Calculated properties

At the DD-r²SCANH with spin-orbit coupling level, BiIO7S in P2_1/c shows a calculated band gap Eg of 5.1 eV.
At the r2SCAN level, SrRuSi2 (strontium ruthenium silicide) in P2_1/m shows a ρλ along the worst axis of 33.9 ×10⁻¹⁶ Ω m².